Simulation summary

According to DFT (r2SCAN), hexagonal ScTiNi4Ga2 (space group P-6m2) has a lattice constant a of 4.010 Å and a lattice constant c of 7.850 Å.
According to DFT (r2SCAN), tetragonal PdIn2 (space group I4/mcm) ((100) plane strained biaxially by -0.8%) has a density of states within about 0.2 eV of the Fermi level of 0.356 states/eV per atom, an energy relative to the unstrained cell of 1.071 meV/atom and a mean in-plane stress, positive in tension of -0.885 GPa.
According to DFT-PBEsol, tetragonal FePtCu2 (space group P4mm) has a lowest optical phonon at the zone centre (negative if imaginary) of 111.1 cm⁻¹.
According to DFT (r2SCAN), beta-CeIr2Si2 has a theoretical band gap with spin-orbit coupling of 0.00 eV. When CeIr2Si2 (phase not stated) is measured, the band gap is 0 eV (a metal, no gap).
At the DFT (r2SCAN) level, monoclinic Ba8Pt2Au3 (space group C2/m) shows a mean Bader basin volume (Ba) of 42.6 Å³, a mean Bader basin volume (Pt) of 45.0 Å³ and a mean Bader basin volume (Au) of 46.6 Å³.
At the hybrid DFT (HSE06) level, monoclinic Rb3BAs2 (space group C2/c) (pressurized to 1.5 GPa) shows a theoretical smallest direct gap of 2.416 eV.
According to DFT (r2SCAN), triclinic ordered Hf0.25Zr0.75O2 (space group P1) (remark: signs depend on the cell's orientation) has a Pockels coefficient (r32) of 8.50 pm/V, a Pockels coefficient (r22) of -7.87 pm/V, a Pockels coefficient (r12) of 2.72 pm/V, a Pockels coefficient (r43) of 2.12 pm/V, a Pockels coefficient (r61) of 1.33 pm/V and a Pockels coefficient (r33) of -0.33 pm/V.
At the r2SCAN+rVV10 level, C17H12Br2S5 (space group P-1) shows an energy above hull of 190 meV/atom, a cohesive energy of 4.86 eV/atom and a density of 1.91 g/cm³.
At the DFT (r2SCAN) level, the (001) surface of TaW2Pd (space group P4/mmm) shows an adsorption energy of whole H2O in r2SCAN of -0.50 eV.
According to DFT (r2SCAN), orthorhombic Y2OsB6 (space group Pbam) has a resistivity times mean free path along worst axis of 126 ×10⁻¹⁶ Ω m².
At the DFT (r2SCAN) level, monoclinic Y2Co2SnSiC (space group Cm) shows a sizes of spin moments (with spin-orbit coupling, Co) of 0.73 μB.
According to DFT (r2SCAN), tetragonal V5Te4 (space group I4/m) (shear strain of +2.25% between the [001] and [110] directions) (remark: doubtful: the cells may be in different spin or electronic states, so their differences needn't come from the stated change) has a density of states within about 0.2 eV of the Fermi level of 0.411 states/eV per atom, a spin polarisation near the Fermi level of -17.68 % and a largest spin moment on one atom of 1.671 μB.
According to r2SCAN+U+rVV10, CoGaBrCl4 (space group P-1) has a field gradient Vzz (Co) of 3.75 ×10²¹ V/m², a field gradient's asymmetry (Co) of 0.21, a quadrupole coupling size (Co) of 38.1 MHz, a highest NQR line (Co) of 8.13 MHz, a field gradient Vzz (Ga) of -7.51 ×10²¹ V/m² and a field gradient's asymmetry (Ga) of 0.60.
According to hybrid DFT (HSE06), CsHgVCl6 (space group C2) has a sizes of the largest moments within atomic spheres (V) of 1.74 μB.
At the revTPSS level, the (100) surface plane of tetragonal Rb2SiH5F (space group I4mm) (11.4 Å slab) shows a theoretical smallest direct gap of 3.351 eV.
According to hybrid DFT (HSE06), the (100) surface plane of orthorhombic RbAgH2Br4 (space group I222) (9.2 Å slab) has a distance between the film's outermost nuclei of 9.240 Å and a shortest distance between two atoms of 1.497 Å.
At the DFT (r2SCAN) level, orthorhombic WPdPt (space group Imm2) shows a permittivity at 633 nm (ε1) of 8.0 and a permittivity at 633 nm (ε2) of 28.
At the DFT (r2SCAN) level, tetragonal Y2ScIn3 (space group P4/mmm) shows a mean Bader basin volume (Y) of 18.6 Å³, a mean Bader basin volume (Sc) of 13.7 Å³ and a mean Bader basin volume (In) of 33.2 Å³.
According to DFT (r2SCAN), tetragonal AgCNH2S2 (space group I-42d) has a strongest infrared line of 3446 cm-1, a strongest infrared line's intensity of 1470 km/mol, a total infrared intensity of 4752 km/mol and a highest polar longitudinal frequency of 3457 cm-1.
At the r2SCAN+SOC level, hole transport in tetragonal AgIn3P2Se2 (space group P-4m2) (remark: The undoped crystal's own electrons and holes change the coefficient by 10 μV/K or more up to 10¹⁸ per cm³ at 600 K and up to 10¹⁹ at 900 K, and the second set's often at heavier doping and lower temperature too. Those values, of which some even have their sign reversed, hang on the gap, and on giving electrons and holes the same relaxation time. r2SCAN usually makes a gap too narrow. HSE06 gives these bands a gap of 0.92 eV) shows a highest power factor over relaxation time (300 K) of 14 ×10¹⁰ W/(m K² s), a highest power factor over relaxation time (600 K) of 36 ×10¹⁰ W/(m K² s) and a highest power factor over relaxation time (900 K) of 52 ×10¹⁰ W/(m K² s).
According to r2SCAN+SOC, rhombohedral Ti2NSb (space group R3m) has a formation energy of -1.1 eV per atom.
According to r2SCAN+SOC, tetragonal NaLiPdF6 (space group P42nm) has a valence spin splitting of 0.00 meV and a conduction spin splitting of 0.00 meV.
According to DFT (r2SCAN), tetragonal Pu5Si3 (space group I4/mcm) has a plasma frequency of 1.56 eV, a rms Fermi velocity of 1.43 ×10⁵ m/s, a resistivity times mean free path of 51.2 ×10⁻¹⁶ Ω m², a lowest plasma frequency of 0.76 eV, a highest plasma frequency of 2.47 eV and a resistivity times mean free path along best axis of 35.7 ×10⁻¹⁶ Ω m².
According to DFT (r2SCAN), monoclinic Zn7Se4S2Te (space group Cm) (shear strain of +1.8% between the [001] and [010] directions) has an energy relative to the unstrained cell of 0.959 meV/atom and a shear stress of 0.758 GPa.